crystal	space group	method	unit cell volume (2 atoms) [Å³]
hcp Ta	P63/mmc	PET-OMAD-S (machine-learned potential)	36.34